DFT results

Crystal  Space group  System  Theory  Calculated energy band gap [eV]  lab value
Cs2LiLuCl6  Fm-3m, No. 225  -  GW (G0W0@r2SCAN)  8.5  -
LaCuOSe  P4/nmm, No. 129  on the lattice of LaCuOTe  MS0  1.4  unstrained LaCuOSe (tetragonal, P4/nmm): band gap = 2.82 eV (direct)
Ba2Si3O8  P21, No. 4  -  GW (G0W0@PBEsol)  6.7  -
Ru2AsP3  Pm  -  HSE06 hybrid DFT  0.8  -
Cs2HfI6  Fm-3m, No. 225  -  HSE06+D3  3.0  -
OF2  Aea2, No. 41  -  PBE0  7.1  -
C3H8N10O4  P-1, No. 2  -  HSE06 hybrid DFT  3.0  -
CO2  Pbcn, No. 60  -  HSE06+D3  8.4  -